Q: What does r²SCAN give for H2 Np1 O6 Sc1 in P-1?
A: The volume of the unit cell (10 atoms) is 114.8 Å³.

Task: estimate the PBE+U result for Ag1 F10 Fe3 in Cc.
Answer: cell volume (56 atoms) 880.9 Å³

Task: estimate the r2SCAN+rVV10 result for C10H15N3O4 in Pc.
Answer: unit cell volume 554.9 Å³ and number of formula units Z 2

Task: estimate the r²SCAN result for KBaAsO4 in Pnma.
Answer: volume of the unit cell 473.2 Å³, number of atoms in the cell 28 and volume per atom 16.90 Å³

Q: What does r²SCAN give for O12 V3 W2 in Pbcn?
A: The unit cell volume (68 atoms) is 1078 Å³.

Q: What does r²SCAN give for Ga2 O6 Rh1 Sc1 in P-3m1?
A: The conventional cell volume is 107.3 Å³ and the number of atoms in the cell is 10.

Task: estimate the PBEsol result for VPd in P4/mmm.
Answer: cell volume V 27.24 Å³ and number of formula units Z 1

Task: estimate the r2SCAN+rVV10 result for O4 Pb1 Si1 in I41/amd.
Answer: volume of the conventional unit cell 276.2 Å³ and number of atoms in the cell 24